DFT results

Formula  Space group  System  Theory  Bulk modulus [GPa]
Na₂U₂SiO₈F₂  I4₁/amd, #141  -  r2SCAN  78
Ba₂Ag₄Sn₃Sb  P4̄m2, #115  -  r2SCAN  54
FeCrO₃  R32, #155  -  r²SCAN+U  225
Cs2RbBi2NbV2O12  C2/c  -  PBEsol  38
Mg₂Ni₃In₂  R3m, #160  -  r2SCAN  98
Y₃Pt  Pnma, #62  no spin  r2SCAN  56
ScHf3Si4  Pmm2  -  r2SCAN  146
TlCuThSe₃  Cmcm, #63  -  r²SCAN+rVV10  38
La₄Ga₂N  C2/m, #12  -  r2SCAN  53
La₄CuAl₃  P4/mmm, #123  -  r2SCAN  51
NaAlSnO₄  I4̄, #82  -  MACE-MPA-0 (machine-learned potential)  42
Zr₃O₂  R3̄c, #167  -  r2SCAN  189